Simulation summary

crystal  symmetry  case  functional  bulk modulus [GPa]
C16H8S4Se4  P-1  -  r2SCAN+rVV10  12
dysprosium aluminate perovskite  -  -  r2SCAN+rVV10  218
Y5Co3  Cmcm  -  r²SCAN  49
B19 MoRh  Pmma  -  r²SCAN  287
Nb4W2Mo3  P-3m1  -  r²SCAN  238
TiTa3Mo2  P4/mmm  -  r²SCAN  199
LaB2C  R-3m  -  r²SCAN  142
Mg2Sc3AlO8  R-3m  -  SevenNet-l3i5 (machine-learned potential)  144
Co2TaAl  P4/mmm  using the Ti2TaAl cell parameters  r²SCAN  42
CsPd4Se2Cl4  P-42m  -  r²SCAN  31
ScZr2Pt2  P4/mbm  -  r²SCAN  149
MgAuSb  F-43m  -  r²SCAN  79
Cu3Al  Pm-3m  on the lattice of Ni3Al  MACE-MPA-0 (machine-learned potential)  225
RaMn2O(PO4)2  C2  -  r2SCAN+U  66
Au3Al3SeS5  Cm  -  HISS  88
MnSn3Se4  Cmmm  -  r2SCAN+rVV10  59
Mg3Ni4Ga2  C2/m  -  r²SCAN  85
chalcopyrite LiInTe2  I-42d  -  r2SCAN+rVV10  28
cubic potassium cadmium fluoride  -  -  r²SCAN  66
YPt2Zn2  I4/mmm  -  r²SCAN  128
CsMg4Mn6O15  Im-3m  -  r2SCAN+U  130
C12H30IN6NaO6  R-3  -  r2SCAN+rVV10  16
ordered Ba0.5Sr0.5Mg2Cu2  Cmmm  -  PBEsol  44
MnCu3Al4  P4/mmm  -  r²SCAN  130